First-principles data

Compound; Symmetry; Functional; Mean electron mass [m_e]
B₆P₂AsSb₃; P3m1; r²SCAN; 0.39